Experiments find that Tl2Ba2CaCu2O8 (Tl-2212, I4/mmm, 30 atoms per cell, polycrystal, powder X-ray diffraction) has a cell volume V of 435.6 Å³.
Experiments find that Au2AlHf3 (Ti2Ni type, Fd-3m, Z = 16, alloy almost single phase, X-ray powder diffraction) has a cell volume V of 1767 Å³.